Ba₂Pt₅Ga₄ (Fmmm), Al substitutional on Ga (Al_Ga), 1 in 12 | PET-OMAD-S (machine-learned potential) | substitutional energy -0.28 eV
Ti₂Ag (I4/mmm), Cu substitutional on Ti (Cu_Ti), 1 in 18 | r2SCAN+rVV10 | substitutional energy 0.71 eV